Calculated properties

Formula & Symmetry & Theory & Remark & Magnetic moment [μB/formula unit] \\
\hline
Fe$_2$NaO$_6$Ti & C2 & r²SCAN & the magnetic order is undecided & 7.0 \\
CoPt$_3$ & Pm-3m & r²SCAN & - & 3.07 \\
Br$_5$NbO$_3$W & P1 & vdW-DF3-opt2 & - & 0.00 \\
Co$_2$Fe$_3$Ni & P4mm & HSE06 & another spin order may be lower & 13.08 \\
Ga$_2$Sb$_4$SiZn & I-42m & r2SCAN+rVV10 & - & 0.00 \\
BaMn$_2$O$_6$Sr & Fm-3m & PBE & not the ground state & 6.0 \\
YRuO4(O2)Cl & P-1 & r2SCAN+rVV10 & - & 0.00 \\
Fe2CoNi & Pmmm & PBE & - & 7.36 \\
FeIr$_4$Si$_2$ & R-3m & PBEsol & another spin order may be lower & 3.70 \\
Ba$_2$MgO$_6$Sb & R-3m & r²SCAN & - & 1.0 \\
FeIr4In3 & P4/mmm & r2SCAN-L & another spin order may be lower & 4.19 \\
BaPtZn & P4/nmm & r2SCAN+rVV10 & - & 0.00 \\